Au$_{12}$Bi$_{16}$La$_{11}$Sn (P$\bar{4}$); HSEsol; volume of the unit cell: 1074 Å³; number of formula units Z: 1
BaSrZr2O6 (P4/mmm); PET-OMat-S (machine-learned potential); volume of the unit cell (10 atoms): 148.6 Å³
O$_{3}$SnZr (P2$_{1}$/c); r²SCAN; volume of the unit cell (20 atoms): 319.0 Å³; volume per atom: 15.95 Å³
Ta2NbMoTe8 (Imm2); r2SCAN+rVV10; volume of the unit cell (24 atoms): 648.7 Å³; volume per atom: 27.03 Å³
AsB$_{2}$N (P$\bar{4}$m2); LDA; volume of the unit cell: 37.20 Å³; number of atoms in the cell: 4
La2VTe4 (Pbam); r2SCAN+rVV10; volume of the unit cell: 451.9 Å³; number of formula units Z: 2; volume per atom: 32.28 Å³
A15 GaMo$_{3}$; r²SCAN; volume of the unit cell (8 atoms): 120.5 Å³; volume per atom: 15.06 Å³
KO$_{3}$Ta (Pm$\bar{3}$m); rVV10; volume of the unit cell (Z = 1): 65.25 Å³
PbGe5C2 (P3m1); rev-vdW-DF2; volume of the unit cell (Z = 2): 302.5 Å³; volume per atom: 18.91 Å³
Se$_{5}$Te$_{2}$Zn$_{7}$ (R3m); PET-OMat-S+D3(BJ) (machine-learned potential); volume of the unit cell (hexagonal axes): 1017 Å³; number of formula units Z: 3
MgPb$_{2}$Se$_{3}$ (P$\bar{3}$m1); vdW-DF-C09; volume of the unit cell (6 atoms): 158.0 Å³; volume per atom: 26.34 Å³
FeMnO$_{6}$Ti$_{2}$ (R3); HSE; volume of the unit cell (hexagonal axes): 316.2 Å³; number of formula units Z: 3
BaSrZnMoO6 (F-43m); GGA-PBEsol; volume of the unit cell (Z = 4): 508.4 Å³; volume per atom: 12.71 Å³
Si$_{2}$Sr (P$\bar{3}$m1); r²SCAN; volume of the unit cell: 70.44 Å³; number of formula units Z: 1
wurtzite SZn; GGA-PBE; volume of the unit cell (4 atoms): 80.89 Å³; volume per atom: 20.22 Å³
Ba$_{2}$InO$_{6}$Ta (Fm$\bar{3}$m); r2SCAN+rVV10; volume of the unit cell (Z = 4): 568.0 Å³
Pt$_{12}$Y$_{3}$Zr (P4/mmm); r²SCAN; volume of the unit cell (16 atoms): 271.0 Å³; volume per atom: 16.94 Å³
AgInS2 (R3m); LDA; volume of the unit cell (hexagonal axes): 252.0 Å³; number of atoms in the cell: 12
P$_{4}$VZr$_{3}$ (P3m1); r²SCAN; volume of the unit cell: 139.5 Å³; number of formula units Z: 1
CdEuGeSe$_{4}$ (Ama2); vdW-DF3-opt2; volume of the unit cell: 744.5 Å³; number of formula units Z: 4
CsSrH3 (Pm-3m); r²SCAN; volume of the unit cell (5 atoms): 115.2 Å³
Cd$_{2}$MgO$_{4}$Zn (R3m); GGA-PBEsol; volume of the unit cell (hexagonal axes): 334.8 Å³; number of formula units Z: 3
Ga$_{4}$Pt$_{13}$Y$_{6}$ (Im$\bar{3}$m); r²SCAN; volume of the unit cell: 857.0 Å³; number of formula units Z: 2
Cu$_{3}$Mg (Pmmn); r²SCAN; volume of the unit cell: 104.0 Å³; number of formula units Z: 2
Dy<sub>2</sub>B<sub>4</sub>C (Immm, orthorhombic); r²SCAN; volume of the unit cell (14 atoms): 162.1 Å³; volume per atom: 11.58 Å³
CaAgSe2 (C2/m); r²SCAN; volume of the unit cell (Z = 8): 762.2 Å³
CGeSn$_{2}$ (P3m1); HSEsol+SOC; volume of the unit cell: 254.7 Å³; number of atoms in the cell: 12
LaNi2P2 (I4/mmm); SevenNet-0 (machine-learned potential); volume of the unit cell: 154.7 Å³; number of atoms in the cell: 10
PdSnTi$_{6}$ (Pm$\bar{3}$); PET-OMAD-S (machine-learned potential); volume of the unit cell: 130.7 Å³; number of atoms in the cell: 8
awaruite (FeNi$_{3}$); EAM (force field); volume of the unit cell: 44.40 Å³; number of formula units Z: 1; volume per atom: 11.10 Å³
ordered AlP$_{0.5}$As$_{0.5}$ (R3m); PET-OMAD-S (machine-learned potential); volume of the unit cell (hexagonal axes, 12 atoms): 259.6 Å³
Ni$_{2}$Ti$_{3}$W (P4/mmm); EAM (force field) (remark: doubtful: it relaxed to a cell whose proportions differ from the given one's by over 8%); volume of the unit cell (6 atoms): 90.73 Å³; volume per atom: 15.12 Å³